* LaHfZrN3 (P21/m): r2SCAN lanthanum 5d occupation number per atom 1.7, DOS-weighted average of E − EF over occupied La 5d states -3.34 eV, lanthanum 4f occupation number per atom 0.2, DOS-weighted average of E − EF over occupied La 4f states -2.91 eV, hafnium 5d occupation number per atom 2.2, DOS-weighted average of E − EF over occupied Hf 5d states -3.91 eV
* 4H-CSi, aluminum-carbon pair (Al_{Si}–C_{i}): r2SCAN metastable E(3+/2+) - E_VBM -0.06 eV